Calculations on V3N2 [R-3c] with PBEsol, harmonic, at constant volume yield a vibrational heat capacity at 298 K from PBEsol harmonic phonon calculations of 90.5 J/(mol K).
Calculations on Fe6CN2 [C2/m] with r²SCAN yield an E above hull of 137 meV per atom, a cohesive energy per atom of 4.96 eV/atom, a density of states at the Fermi level of 0.53 per eV per atom, a bare linear specific-heat coefficient γ$_{b}$ of 11.16 mJ/(mol K²) and a mass per unit volume of 6.93 g/cm3.
With r²SCAN, we obtain for Au$_{9}$In$_{2}$Sr$_{3}$ [Immm] an E above hull of 16 meV per atom, a cohesive energy per atom of 3.53 eV/atom, a density of states at the Fermi level of 0.34 per eV per atom, a bare linear specific-heat coefficient γ$_{b}$ of 11.3 mJ/(mol K²), a mass per unit volume of 11.71 g/cm3 and an E$_{form}$ (SOC) of -0.598 eV/atom.
With r2SCAN+U+rVV10, we obtain for KMnBr3 [Pnma] an entropy of lattice vibrations at 50 K of 36.0 J/(mol K), an entropy of lattice vibrations at 100 K of 93.5 J/(mol K), an entropy of lattice vibrations at 200 K of 170.0 J/(mol K), an entropy of lattice vibrations at 298 K of 218.0 J/(mol K), an entropy of lattice vibrations at 600 K of 304.0 J/(mol K) and an entropy of lattice vibrations at 1000 K of 367.5 J/(mol K).
With r2SCAN+rVV10, we obtain for HfSeS [P21/m] an entropy of lattice vibrations at 50 K of 12.6 J/(mol K), an entropy of lattice vibrations at 100 K of 35.4 J/(mol K), an entropy of lattice vibrations at 200 K of 73.8 J/(mol K), an entropy of lattice vibrations at 298 K of 100.8 J/(mol K), an entropy of lattice vibrations at 600 K of 150.9 J/(mol K) and an entropy of lattice vibrations at 1000 K of 188.7 J/(mol K).
Calculations on NNaTl [C2/m] with r²SCAN yield an E above hull of 45 meV per atom, a cohesive energy per atom of 2.74 eV/atom, a density of states at the Fermi level of 0.32 per eV per atom, a bare linear specific-heat coefficient γ$_{b}$ of 2.28 mJ/(mol K²), a mass per unit volume of 6.37 g/cm3 and an E$_{form}$ (SOC) of -0.116 eV/atom.
With r2SCAN+U+rVV10, we obtain for LiMnBr4 [P2/m] an E above hull of 48 meV per atom, a density of states at the Fermi level of 0.16 per eV per atom, a bare linear specific-heat coefficient γ$_{b}$ of 2.28 mJ/(mol K²) and a mass per unit volume of 4.21 g/cm3.
With r²SCAN, we obtain for Sc6NiGa3 [P21/m] an E above hull of 98 meV per atom, a cohesive energy per atom of 4.22 eV/atom, a density of states at the Fermi level of 0.68 per eV per atom, a bare linear specific-heat coefficient γ$_{b}$ of 16.1 mJ/(mol K²) and a mass per unit volume of 4.59 g/cm3.